When Ca4PdGe3 (space group Pmm2, No. 25) is calculated with r²SCAN, the absorption of a small sphere in water (400 to 700 nm) is 17 μm²/μm³ and the absorption of a small sphere in water (700 to 1350 nm) is 7.4 μm²/μm³. We ran r²SCAN on Sr2Pt8Ge (space group Amm2) and found that its absorption of a small sphere in water (400 to 700 nm) is 16 μm²/μm³ and its absorption of a small sphere in water (700 to 1350 nm) is 4.5 μm²/μm³.